DFT results

MgLa6Al (P4/mmm, No. 123) | GGA-PBEsol | cell volume (8 atoms) 242.7 Å³ | volume per atom 30.33 Å³
Si2GeC (C2/m, No. 12) | PET-MAD-S 1.6 (machine-learned potential) | cell volume (Z = 4) 243.1 Å³
Ti6WO12 (R-3, No. 148) | MACE-MPA-0 (machine-learned potential) | cell volume (hexagonal axes) 611.2 Å³ | number of atoms in the cell 57
CdTiSi2O7 (C2, No. 5) | GGA-PBE | cell volume 259.2 Å³ | number of formula units Z 2
GePb2O6 (C222) | MACE-MPA-0 (machine-learned potential) | cell volume 424.8 Å³ | number of atoms in the cell 18
Cs2ZnCdCl3Br3 (P3m1, No. 156) | PET-OMAD-S (machine-learned potential) | cell volume 307.3 Å³ | number of atoms in the cell 10
SrCrSi2O6 (P-1, No. 2) | r2SCAN+rVV10 | cell volume (Z = 2) 266.2 Å³
Rh4Zr3Te4 (I-42m, No. 121) | r²SCAN | cell volume (Z = 2) 495.0 Å³ | volume per atom 22.50 Å³
Cd2HgSeTeS (C2, No. 5) | GGA-PBEsol (remark: doubtful: it relaxed to a cell whose proportions differ from the given one's by over 8%) | cell volume 694.1 Å³ | number of formula units Z 4
Pb4ZnO5 (I-4) | r²SCAN | cell volume 375.0 Å³ | number of formula units Z 2
B2 SrTe | PBE0 | cell volume (2 atoms) 67.30 Å³
HfV4C5 (R-3m, No. 166) | r²SCAN | cell volume (hexagonal axes) 288.1 Å³ | number of formula units Z 3
LiCrTaO4 (Imma, No. 74) | r²SCAN | cell volume 329.6 Å³ | number of formula units Z 4 | volume per atom 11.77 Å³
Li2LaMg12InS16 (P4/mmm) | r²SCAN | cell volume (Z = 1) 587.5 Å³ | volume per atom 18.36 Å³
CsCdAuS2 (Cmme, No. 67) | r2SCAN+rVV10 | cell volume (20 atoms) 552.0 Å³ | volume per atom 27.60 Å³
HgICl (Pmc21, No. 26) | r2SCAN+D4 | cell volume 204.5 Å³ | number of formula units Z 2
Sr2Li2SiGe (P4mm, No. 99) | HSE | cell volume (6 atoms) 147.2 Å³
Li2SiO3 (Cmc21, No. 36) | SCAN | cell volume 232.8 Å³ | number of atoms in the cell 24
Si7O5(BO3)6 (P1) | r²SCAN | cell volume (72 atoms) 1184 Å³
ZnSn2GeO4 (Cm, No. 8) | rev-vdW-DF2 | cell volume 243.3 Å³ | number of atoms in the cell 16
Zr3Fe4Si4 (Immm, No. 71) | GGA-PBE | cell volume (22 atoms) 317.2 Å³
MgHfNi4 (F-43m, No. 216) | r²SCAN | cell volume (Z = 4) 310.3 Å³
C7H10O5 (P21, No. 4) | r2SCAN+D3(BJ) | cell volume 381.6 Å³ | number of atoms in the cell 44
Sr2Al2Br (R-3m, No. 166) | r2SCAN+rVV10 | cell volume (hexagonal axes) 447.9 Å³ | number of atoms in the cell 15
La2Re2O (Fd-3m, No. 227) | r²SCAN | cell volume 2334 Å³ | number of atoms in the cell 120 | volume per atom 19.45 Å³
WP2 (Cmc21, No. 36) | GGA-PBEsol | cell volume 174.2 Å³ | number of atoms in the cell 12
Pt2Cu (Pnma, No. 62) | r2SCAN+rVV10 | cell volume (Z = 4) 168.1 Å³ | volume per atom 14.01 Å³
Zr3PbO8 (I-42m, No. 121) | r²SCAN | cell volume (Z = 2) 281.8 Å³ | volume per atom 11.74 Å³
mariinskite (BeCr2O4) | r2SCAN+rVV10 | cell volume (28 atoms) 250.6 Å³ | volume per atom 8.950 Å³
Na6H4IBr (C2/m, No. 12) | GGA-PBEsol | cell volume (24 atoms) 469.7 Å³ | volume per atom 19.57 Å³
cubic PbTiO3 | MACE-MPA-0+D3(BJ) (machine-learned potential) | cell volume (Z = 1) 61.61 Å³ | volume per atom 12.32 Å³
BiSbSeTe2 (P2/m, No. 10) | optB86b-vdW | cell volume (10 atoms) 317.7 Å³